melt-quenched amorphous Se0.54Te0.25Si0.15Ge0.06 by r²SCAN+rVV10 (remark: a learned potential made the glass) => total static dielectric constant 11.1
melt-quenched amorphous Ta0.66Nb0.18Zr0.11La0.05O2.4 by r2SCAN (remark: a learned potential made the glass) => static relative permittivity εr 19.359
melt-quenched amorphous Al0.37Hf0.35Zr0.28O1.81 by r2SCAN (remark: a learned potential made the glass) => static relative permittivity εr 16.1
melt-quenched amorphous Si0.89Al0.11O1.94 by r2SCAN (remark: a learned potential made the glass) => static relative permittivity εr 4.014
melt-quenched amorphous Hf0.64Si0.24Ta0.12O2.06 by r2SCAN (remark: a learned potential made the glass) => static relative permittivity εr 13.778
melt-quenched amorphous As0.44Te0.37S0.19 by r2SCAN (remark: a learned potential made the glass) => static relative permittivity εr 17.634
melt-quenched amorphous Al0.38Hf0.37Si0.25O1.81 by r2SCAN (remark: a learned potential made the glass) => static relative permittivity εr 9.512
melt-quenched amorphous SnZnInOx (Sn:Zn:In = 75:15:10) by r2SCAN (remark: a learned potential made the glass) => static relative permittivity εr 15.297